| Compound | Symmetry | System | Theory | Remark | Formation energy (E_F = E_g/2) [eV] |
|---|---|---|---|---|---|
| GaAlO3 | R32, No. 155 | Si replacing Al (Si_Al), in the growth that favours it most | r2SCAN with HSE06 band edges | - | 0.35 |
| Ca6SnO8 | Fm-3m | interstitial O, in the growth that favours it most | r2SCAN with HSE06 band edges | - | 2.08 |
| příbramite (CuSbSe2) | - | Cu self-interstitial (Cu_i), in the growth that favours it most | r2SCAN+rVV10 with HSE06 band edges | further charges may be stable | 0.79 |
| Nb2S9 | P-1 | Br on S's site, site 2i at 0.4 0.09 0.21, in the growth that favours it most | r2SCAN+rVV10 with HSE06 band edges | - | 0.68 |
| GeSe2 | Fdd2, No. 43 | As replacing Ge (As_Ge), site 16b at 0.12 0.14 -0.02, in the growth that favours it most | r2SCAN+rVV10 with HSE06 band edges | - | 0.95 |
| CuAu-ordered Ga0.5Al0.5As | P-4m2, No. 115 | As-on-Al antisite defect (As_Al), in the growth that favours it most | r2SCAN with HSE06 band edges | - | 1.48 |
| orthorhombic BaCu2Se2 | - | Gd replacing Cu (Gd_Cu), site 4c at 0.06 0.25 0.89, in the growth that favours it most | r2SCAN with HSE06 band edges | further charges may be stable | 4.44 |
| K2NiF4-type Ca2GeO4 | - | Ca self-interstitial (Ca_i), in the growth that favours it most | r2SCAN with HSE06 band edges | further charges may be stable | 4.06 |
| Sc2TeS2 | Immm, No. 71 | Te vacancy defect (Vac_Te), in the growth that favours it most | r2SCAN+rVV10 with HSE06 band edges | further charges may be stable | 1.92 |
| MgCdO2 | R-3m | Li on Mg's site, in the growth that favours it most | r2SCAN with HSE06 band edges | - | 0.63 |
| C6H2PO2F5 | P2_1, No. 4 | S replacing F (S_F), site 2a at 0.22 0.74 0.64, in the growth that favours it most | r2SCAN+rVV10 with HSE06 band edges | - | 0.29 |
| Tb2SiCl2 | P-3m1, No. 164 | O replacing Cl (O_Cl), in the growth that favours it most | r2SCAN+rVV10 with HSE06 band edges | - | 2.20 |
| GaAl2P3 | Cc | Co on Ga's site, in the growth that favours it most | r2SCAN with HSE06 band edges | further charges may be stable | 1.59 |
| wurtzite ZnS | P63mc | Fe on Zn's site, in the growth that favours it most | r2SCAN with HSE06 band edges | - | 0.28 |
| SrCa2O3 | P-3m1, No. 164 | Li replacing Ca (Li_Ca), in the growth that favours it most | r2SCAN with HSE06 band edges | further charges may be stable | 0.16 |
| wurtzite-stannite Cu2MgSiSe4 | - | Zn replacing Cu (Zn_Cu), in the growth that favours it most | r2SCAN with HSE06 band edges | further charges may be stable | 0.86 |